First-principles data

At the DFT-LDA level, C15 TaV$_{2}$ (Fd$\bar{3}$m, cubic) shows a ΔE$_{f}$ of -0.10 eV atom⁻¹.
At the HSEsol level, antiperovskite Mg3AsN (Pm-3m) shows a ΔE$_{f}$ of -0.87 eV atom⁻¹.
At the MACE-MPA-0 (machine-learned potential) level, V$_{9}$W (P2$_{1}$/m, monoclinic) shows a ΔE$_{f}$ of -0.02 eV atom⁻¹.
At the DFT (PBEsol) level, VMn$_{5}$Ga$_{4}$ (P4/mmm, tetragonal) shows a ΔE$_{f}$ of -0.14 eV atom⁻¹.
According to r2SCAN meta-GGA, CrMnP$_{2}$ (Pmn2$_{1}$, orthorhombic) has a ΔE$_{f}$ of -0.55 eV atom⁻¹.
At the DFT (PBEsol) level, CaGaN (P42/mmc) shows a ΔE$_{f}$ of -0.46 eV atom⁻¹.
According to HSE06 hybrid DFT, Pt2CoNi (C2/m) has a ΔE$_{f}$ of -0.40 eV atom⁻¹.
At the r2SCAN+U level, CaNiPdO$_{4}$ (Imma, orthorhombic) shows a ΔE$_{f}$ of -1.56 eV atom⁻¹.
At the DFT (PBEsol) level, SrB6 (Pm-3m) shows a ΔE$_{f}$ of -0.45 eV atom⁻¹. Measurements on SrB6 (Pm-3m) find a formation enthalpy of -50.4 kcal/mol, or -0.312 eV/atom (298 K).
At the r2SCAN meta-GGA level, Rb$_{4}$NpF$_{10}$ (I4/m, tetragonal) shows a ΔE$_{f}$ of -3.11 eV atom⁻¹.
According to HSE06 hybrid DFT, stannite-type CuZn$_{2}$GaSe$_{4}$ has a ΔE$_{f}$ of -0.75 eV atom⁻¹.
At the r2SCAN meta-GGA level, Ag$_{3}$AuRu$_{2}$(SO$_{4}$)$_{6}$ (C2/m, monoclinic) shows a ΔE$_{f}$ of -1.08 eV atom⁻¹.
At the DFT (PBEsol) level, Fe6PtPd (Fm-3m) shows a ΔE$_{f}$ of 0.01 eV atom⁻¹.
According to r2SCAN meta-GGA, Al$_{2}$B$_{3}$P$_{5}$ (Imm2, orthorhombic) has a ΔE$_{f}$ of -0.39 eV atom⁻¹.
At the r2SCAN+D3(BJ) level, C$_{18}$H$_{16}$S$_{2}$ (P2$_{1}$/c, monoclinic) shows a ΔE$_{f}$ of -0.08 eV atom⁻¹.
According to HSE06 hybrid DFT, CaRhGeSi$_{2}$ (I4mm, tetragonal) (remark: doubtful: it includes the strain energy of another functional's geometry) has a ΔE$_{f}$ of -0.64 eV atom⁻¹.